PBE+D3(BJ) gives TaSe2 (P63/mmc) a unit cell volume of 128.5 Å³, a number of atoms in the cell of 6 and a volume per atom of 21.42 Å³. DFT-PBEsol gives L11 NiCu a unit cell volume (hexagonal axes) of 64.42 Å³ and a number of atoms in the cell of 6. MACE-MPA-0 (machine-learned potential) predicts that MgHg2Te3 (No. 119) has a unit cell volume (12 atoms) of 435.6 Å³. PET-OMat-S (machine-learned potential) gives La3RuAl2O9 (P4/mmm) a unit cell volume of 173.6 Å³, a number of atoms in the cell of 15 and a volume per atom of 11.58 Å³. DFT-PBEsol gives fcc copper a unit cell volume of 45.42 Å³, a number of atoms in the cell of 4 and a volume per atom of 11.35 Å³. r2SCAN+SOC predicts that In2BSb3 (No. 164) has a unit cell volume (Z = 1) of 147.4 Å³. DFT-PBE gives Ca4Nb2O9 (No. 164) a unit cell volume (15 atoms) of 216.9 Å³. PBE+D3 gives neodymium ditelluride (No. 129) a unit cell volume of 178.9 Å³ and a number of formula units Z of 2. DFT-r2SCAN predicts that sodium cyanide (No. 62) has a unit cell volume of 316.1 Å³, a number of atoms in the cell of 12 and a volume per atom of 26.35 Å³. DFT-PBEsol predicts that ZrTi3Si4 (No. 11) has a unit cell volume of 243.9 Å³, a number of formula units Z of 2 and a volume per atom of 15.24 Å³. DFT-r2SCAN gives MgFeIr2 (No. 225) a unit cell volume of 223.0 Å³ and a number of atoms in the cell of 16. DFT-HSE06 gives Cd3Ga2Te6 (No. 5) a unit cell volume of 742.7 Å³ and a number of formula units Z of 2. r2SCAN+rVV10 predicts that silver tetrachloropalladate (No. 123) has a unit cell volume (Z = 1) of 153.4 Å³ and a volume per atom of 21.91 Å³. DFT-PBEsol gives W2NiAl5 (No. 123) a unit cell volume (8 atoms) of 114.2 Å³ and a volume per atom of 14.28 Å³. DFT-r2SCAN gives LaAu2Li2 (I4/mmm) a unit cell volume of 211.7 Å³ and a number of atoms in the cell of 10. PET-OMat-S (machine-learned potential) gives TiPtFeAl (No. 119) a unit cell volume of 111.5 Å³, a number of formula units Z of 2 and a volume per atom of 13.94 Å³.